DFT results

- Mg1 Rh2 Ti1 (space group No. 225): PBEsol with the coupling to phonons Sommerfeld coefficient γ 1.51 mJ/(mol K²)
- C1 N3 Zr4 (space group No. 221): PBEsol with the coupling to phonons Sommerfeld coefficient γ 8.51 mJ/(mol K²)
- CaZrTcH6 (space group F-43m): PBEsol with the coupling to phonons Sommerfeld coefficient γ 18.93 mJ/(mol K²)
- B2 La1 Ru3 (space group No. 191): PBEsol with the coupling to phonons Sommerfeld coefficient γ 13.97 mJ/(mol K²)
- BaPtIn2 (space group Cmcm): PBEsol with the coupling to phonons Sommerfeld coefficient γ 5.10 mJ/(mol K²)
- Hg1 Na2 Pb1 (space group No. 216): PBEsol with the coupling to phonons Sommerfeld coefficient γ 2.46 mJ/(mol K²)
- Sr2Ca (space group P-3m1): PBEsol with the coupling to phonons Sommerfeld coefficient γ 18.04 mJ/(mol K²)
- Al1 Ca2 Ga1 Si2 (space group No. 44): PBEsol with the coupling to phonons Sommerfeld coefficient γ 12.74 mJ/(mol K²)
- Ac1 Au5 In1 (space group No. 119): PBEsol with the coupling to phonons Sommerfeld coefficient γ 11.32 mJ/(mol K²)
- Os1 Ru1 Si2 (space group No. 225): PBEsol with the coupling to phonons Sommerfeld coefficient γ 1.49 mJ/(mol K²)
- Ge1 Pt1 Ti6 (space group No. 200): PBEsol with the coupling to phonons Sommerfeld coefficient γ 35.22 mJ/(mol K²)
- Te1 Y1 (space group No. 129): PBEsol with the coupling to phonons Sommerfeld coefficient γ 3.41 mJ/(mol K²)
- NbS (space group P-6m2): PBEsol with the coupling to phonons Sommerfeld coefficient γ 4.62 mJ/(mol K²)
- Sc3Zr2S4 (space group P-3m1): PBEsol with the coupling to phonons Sommerfeld coefficient γ 17.13 mJ/(mol K²)
- α-WSi2: PBEsol with the coupling to phonons Sommerfeld coefficient γ 0.57 mJ/(mol K²)
- Tc2PdAl2 (space group I4/mmm): PBEsol with the coupling to phonons Sommerfeld coefficient γ 6.13 mJ/(mol K²)